Calculated properties

Mg8Pd2Sn [No. 44]; DFT-r2SCAN; (ρλ)_max (worst transport axis) 20.5 ×10⁻¹⁶ Ω m²
Pd6Cu2Ga [Fmmm]; DFT-r2SCAN; (ρλ)_max (worst transport axis) 11.7 ×10⁻¹⁶ Ω m²